Tl₂SnZn₂Te₄ [C2/m], on the lattice of Cs2SnZn2Te4 by HSE06 -> computed smallest valence-to-conduction band gap at the same k-point 1.358 eV
Mg₇Se₅Te₂ [R3m], +2% uniaxial strain along [11-20] by mBEEF -> computed smallest valence-to-conduction band gap at the same k-point 2.527 eV
Bi₃SbSeTe₅ [Pm], +1% biaxial strain in the (001) plane by HSE06+D3 -> computed smallest valence-to-conduction band gap at the same k-point 0.509 eV, strain energy 1.819 meV/atom, half-trace of the in-plane stress tensor (compression negative) 0.681 GPa
LaAlP₂O₆ [R-3m], at 5 GPa by LC-ωPBE -> computed smallest valence-to-conduction band gap at the same k-point 9.803 eV
Pb₂CdSeTe₂ [C2/m] by HSE06 -> computed smallest valence-to-conduction band gap at the same k-point 1.168 eV
BaAuO₂ [C2/m] by SCAN0 -> computed smallest valence-to-conduction band gap at the same k-point 4.038 eV
Ca₂HfS₄ [I4/mmm] by HSE06 -> computed smallest valence-to-conduction band gap at the same k-point 1.467 eV, median photon energy of the optical transitions 5.804 eV
Cs₂SiCl₆ [Fm-3m] by HSE06 -> computed smallest valence-to-conduction band gap at the same k-point 4.734 eV
Li₂ScTlS₂Se₂ [P1], -2.25% uniaxial strain along [010] by DD-r²SCANH -> computed smallest valence-to-conduction band gap at the same k-point 3.311 eV
CdPbF6 [R-3] by WC -> computed smallest valence-to-conduction band gap at the same k-point 1.772 eV
Pb₂AlTaO₆ [Fm-3m], at 3 GPa by PBEsol -> computed smallest valence-to-conduction band gap at the same k-point 2.609 eV
Ca2Hf2S3O3 [Fmm2] by HSE06 -> computed smallest valence-to-conduction band gap at the same k-point 2.575 eV, hole effective mass (harmonic mean over directions) 0.714 m0
H₄SnNCl₃ [R3] by TASK -> computed smallest valence-to-conduction band gap at the same k-point 3.434 eV
MgInAlO₄ [R3m], +1% uniaxial strain along [0001] by r2SCAN -> computed smallest valence-to-conduction band gap at the same k-point 3.486 eV
Ca₂SnGeTe₄ [P2/m] by HSE06 -> computed smallest valence-to-conduction band gap at the same k-point 1.588 eV
In₄GaP₃As₂ [Imm2], +2% biaxial strain in the (001) plane by r2SCAN -> computed smallest valence-to-conduction band gap at the same k-point 0.584 eV